Simulation summary

r²SCAN+rVV10 gives ScTe2 in C2/m, #12 a ΔH_f of -1.1 eV atom⁻¹.
r²SCAN+rVV10 gives SiAs4Se8 in P-4, #81 a ΔH_f of -0.2 eV atom⁻¹.
r²SCAN+rVV10 predicts that C3H in R-3m, #166 has a ΔH_f of 0.0 eV atom⁻¹.
r²SCAN+rVV10 gives BiTlNa2Cl6 in R3, #146 a ΔH_f of -1.6 eV atom⁻¹.
rev-vdW-DF2 predicts that AuInO2 in P6_3/mmc, #194 has a ΔH_f of -1.1 eV atom⁻¹.
r²SCAN+rVV10 predicts that (NH4)2Nd2(CO3)(C2O4)3·2H2O in P-1 has a ΔH_f of -1.4 eV atom⁻¹.
PBEsol predicts that Ca8Sr4Ba in C2/m, #12 has a ΔH_f of 0.0 eV atom⁻¹.
r²SCAN+rVV10 gives VRu2O7 in P2_1/c, #14 a ΔH_f of -1.6 eV atom⁻¹.
MS2 gives HfNb2Si6 in C222 a ΔH_f of -0.4 eV atom⁻¹.
r²SCAN predicts that potassium aurate(III) in Pmmm, #47 has a ΔH_f of -0.9 eV atom⁻¹.
r²SCAN+U gives FeCu2SbO6 in P1, #1 a ΔH_f of -1.3 eV atom⁻¹.
r²SCAN gives Ga3ZrHf2 in Cmmm, #65 a ΔH_f of -0.5 eV atom⁻¹.
r²SCAN predicts that VMo2Se6 in P-31m (remark: doubtful: it includes the strain energy of another functional's geometry) has a ΔH_f of -0.6 eV atom⁻¹.
r²SCAN+rVV10 gives MnCs2SiS4 in Fddd, #70 a ΔH_f of -1.3 eV atom⁻¹.
r²SCAN predicts that Sn13Pt4Ca7 in P4/m, #83 has a ΔH_f of -0.7 eV atom⁻¹.
LDA gives a sheet of ZrSnS4 in P21/m (1 layer) a ΔH_f of -1.0 eV atom⁻¹.
r²SCAN gives La6Co2Zn in Immm a ΔH_f of -0.1 eV atom⁻¹.
HSE06 gives Ta2W3C2N3 in P3m1 a ΔH_f of -0.5 eV atom⁻¹.
r²SCAN predicts that Co3ZrGe3 in Fmm2, #42 (no spin) has a ΔH_f of -0.3 eV atom⁻¹.
HSE06 gives NaRb2CsF4 in Imm2, #44 a ΔH_f of -2.7 eV atom⁻¹.
r²SCAN+rVV10 gives thallium calcium bromide in Cmcm, #63 a ΔH_f of -1.8 eV atom⁻¹.
vdW-DF-cx gives MoSnS2Se2 in P3m1, #156 (remark: doubtful: it includes the strain energy of another functional's geometry) a ΔH_f of -0.5 eV atom⁻¹.
r²SCAN gives GaRh6Hf in P4/mmm, #123 a ΔH_f of -0.5 eV atom⁻¹.
rVV10 gives Sr2MgI6 in C2/m a ΔH_f of -1.8 eV atom⁻¹.